According to DFT-PBEsol, RuO2 (P4_2/mnm) has a unit cell volume (Z = 2) of 61.71 Å³. At the DFT-PBEsol level, Co4Hf4Si7 (I4/mmm) shows a unit cell volume (60 atoms) of 809.5 Å³ and a volume per atom of 13.49 Å³.